Calculated properties

* SrCa2Ge (space group Cmcm): DFT-r2SCAN volume of the unit cell 558.6 Å³, number of atoms in the cell 16
* YCuAl4Ge2 (space group R-3m): vdW-DF volume of the unit cell (hexagonal axes) 480.2 Å³, number of atoms in the cell 24, volume per atom 20.01 Å³
* SrWON2 (space group P1): DFT-r2SCAN volume of the unit cell (Z = 12) 772.8 Å³
* GeSnSiN4 (space group Pm): DFT-PBEsol volume of the unit cell (Z = 2) 181.8 Å³, volume per atom 12.98 Å³
* CuS (space group R-3m): DFT-PBEsol volume of the unit cell (hexagonal axes, Z = 12) 403.9 Å³
* NiTi (space group P21/m): DFT-r2SCAN volume of the unit cell (4 atoms) 54.06 Å³, volume per atom 13.51 Å³
* Li6CdCl8 (space group Fm-3m): MACE-MPA-0 (machine-learned potential) volume of the unit cell (60 atoms) 1145 Å³
* Cs2AuBr (space group P4/mmm): WC volume of the unit cell (Z = 1) 148.4 Å³
* Cs3OsS4 (space group I4/mmm): MACE-MPA-0 (machine-learned potential) (remark: doubtful: it relaxed to a cell whose proportions differ from the given one's by over 8%) volume of the unit cell (16 atoms) 574.7 Å³, volume per atom 35.92 Å³
* In2SeS2 (space group Fddd): DFT-r2SCAN volume of the unit cell 1928 Å³, number of atoms in the cell 80
* Cd2HgSeTe2 (space group P1): DFT-PBEsol (remark: doubtful: it relaxed to a cell whose proportions differ from the given one's by over 8%) volume of the unit cell (Z = 1) 193.1 Å³
* BaSr2Pb3O9 (space group P4/mmm): SevenNet-l3i5 (machine-learned potential) volume of the unit cell (15 atoms) 240.9 Å³
* BaCd2P2 (space group P-3m1): DFT-PBE volume of the unit cell (5 atoms) 130.4 Å³
* Mg2C (space group Fm-3m): DFT-r2SCAN volume of the unit cell (12 atoms) 159.4 Å³, volume per atom 13.29 Å³
* Y6InBiO2 (space group Fm-3m): AM05 volume of the unit cell 851.7 Å³, number of atoms in the cell 40
* Sn3SiGe4 (space group P-43m): DFT-PBE volume of the unit cell 221.9 Å³, number of formula units Z 1
* MgCdSe2 (space group Pmn21): DFT-r2SCAN volume of the unit cell 204.0 Å³, number of formula units Z 2, volume per atom 25.50 Å³
* Sn3Ge3Pb2 (space group R3m): rev-vdW-DF2 volume of the unit cell (hexagonal axes) 792.8 Å³, number of formula units Z 3, volume per atom 33.03 Å³
* CsTlBr3 (space group Pm-3m): MACE-MPA-0 (machine-learned potential) volume of the unit cell (Z = 1) 205.0 Å³
* HfAgCu (space group P4/nmm): PET-OMat-S (machine-learned potential) volume of the unit cell 102.0 Å³, number of formula units Z 2
* Mn2C (space group I4/mcm): HSE03 (remark: doubtful: it relaxed to a cell whose proportions differ from the given one's by over 8%) volume of the unit cell (12 atoms) 131.8 Å³
* Li3SrFeN3 (space group R-3): DFT-r2SCAN volume of the unit cell (hexagonal axes, 48 atoms) 558.7 Å³, volume per atom 11.64 Å³
* Ag4Br3Cl (space group Pm-3m): DFT-PBEsol volume of the unit cell 177.6 Å³, number of atoms in the cell 8
* Mo4GaGeC2 (space group P-6m2): DFT-PBEsol volume of the unit cell (Z = 1) 104.2 Å³
* AuCdGe8 (space group Cmmm): PW91 volume of the unit cell (Z = 2) 435.2 Å³
* In4AsP3 (space group P-43m): GFN1-xTB (tight binding) volume of the unit cell 215.3 Å³, number of formula units Z 1, volume per atom 26.92 Å³
* Mg6MoH12 (space group R-3): r2SCAN+rVV10 volume of the unit cell (hexagonal axes, Z = 3) 513.0 Å³
* MnRu2Al (space group R-3m): N12 volume of the unit cell (hexagonal axes, Z = 3) 153.8 Å³
* V2ReS6 (space group Cm): rVV10 volume of the unit cell (18 atoms) 315.8 Å³
* Gd2TiO5 (space group Pnma): DFT-r2SCAN volume of the unit cell 429.1 Å³, number of formula units Z 4, volume per atom 13.41 Å³
* Ca2ZnN2 (space group I4/mmm): DFT-PBE volume of the unit cell 163.2 Å³, number of formula units Z 2
* Au3AgIn3Sn (space group Pmm2): DFT-r2SCAN volume of the unit cell 170.5 Å³, number of formula units Z 1